First-principles data

brucite MgH$_{2}$O$_{2}$ (-1% uniaxial deformation along [11-20]) was studied in PBE+rVV10L, where its energy relative to the unstrained structure equals 0.495 meV per atom and its applied uniaxial stress (σ > 0 for tension) equals -1.509 GPa.
HfNb$_{3}$O$_{8}$ (Immm) (-1.6% (001) biaxial strain) was studied in MACE-MPA-0 (machine-learned potential), where its energy relative to the unstrained structure equals 9.607 meV per atom and its average of the two in-plane principal stresses (tension taken as positive) equals -8.188 GPa.
L12 Pt3Sn (Pm-3m) (+2% biaxial strain in the (001) plane, other dimensions held) was studied in PET-MAD-S 1.6 (machine-learned potential), where its energy relative to the unstrained structure equals 13.81 meV per atom and its average of the two in-plane principal stresses (tension taken as positive) equals 6.492 GPa.
GeSiO$_{4}$ (C2) (+3% (001) biaxial strain) was studied in GGA-PBE, where its energy relative to the unstrained structure equals 5.858 meV per atom and its average of the two in-plane principal stresses (tension taken as positive) equals 2.016 GPa.
BeZnS2 (R3m) (+1% uniaxial strain along [0001]) was studied in GGA-PBEsol, where its energy relative to the unstrained structure equals 0.741 meV per atom and its applied uniaxial stress (σ > 0 for tension) equals 1.562 GPa.
Within SevenNet-0 (machine-learned potential), ceria (cerium(IV) oxide) (Fm-3m) (+1% (001) biaxial strain) is found to have an energy relative to the unstrained structure of 2.815 meV per atom and an average of the two in-plane principal stresses (tension taken as positive) of 3.314 GPa.
AuCuSn8 (C222) (-2% uniaxial strain along [100]) was studied in MACE-MPA-0 (machine-learned potential), where its energy relative to the unstrained structure equals 1.221 meV per atom and its applied uniaxial stress (σ > 0 for tension) equals -0.766 GPa.
Within MACE-MPA-0 (machine-learned potential), Sr$_{2}$FeTaO$_{6}$ (P4/mmm) (sheared by +4.5% between the [100] and [001] axes) is found to have an energy relative to the unstrained structure of 6.014 meV per atom and a shear stress of 3.302 GPa.
berndtite (stannic sulfide) (P-3m1) (+0.8% (0001) biaxial strain) was studied in PBE+D3, where its energy relative to the unstrained structure equals 1.224 meV per atom and its average of the two in-plane principal stresses (tension taken as positive) equals 1.017 GPa.
calcium carbodiimide (R-3m) (+1.5% (0001) biaxial strain) was studied in WC, where its energy relative to the unstrained structure equals 2.197 meV per atom and its average of the two in-plane principal stresses (tension taken as positive) equals 1.602 GPa.
Within GGA-PBEsol, Sc$_{2}$PbSnO$_{6}$ (R3) (sheared by +4.5% between the [1-100] and [11-20] axes) is found to have an energy relative to the unstrained structure of 5.164 meV per atom and a shear stress of 2.841 GPa.
Within GGA-PBE, rock salt calcium monoselenide (-1% (001) biaxial strain) is found to have an energy relative to the unstrained structure of 2.263 meV per atom and an average of the two in-plane principal stresses (tension taken as positive) of -1.244 GPa.